Calculated properties

compound; space group; method; result
Cd2ZrF8·6H2O; C2/c; r²SCAN+rVV10; "avg. Bader charge (Cd) 1.48 e; avg. Bader charge (Zr) 2.89 e; avg. Bader charge (O) -1.25 e; avg. Bader charge (H) 0.65 e; avg. Bader charge (F) -0.77 e"
Tl3OsCl7; Cm; r²SCAN+rVV10; "avg. Bader charge (Tl) 0.76 e; avg. Bader charge (Os) 1.52 e; avg. Bader charge (Cl) -0.54 e"
zirconium pyroarsenate (ZrAs2O7); C2/c; r²SCAN; "avg. Bader charge (Zr) 2.80 e; avg. Bader charge (As) 2.91 e; avg. Bader charge (O) -1.23 e"
monoclinic wolframite-type copper(II) tungstate; -; r²SCAN; "avg. Bader charge (Cu) 1.32 e; avg. Bader charge (W) 3.09 e; avg. Bader charge (O) -1.10 e"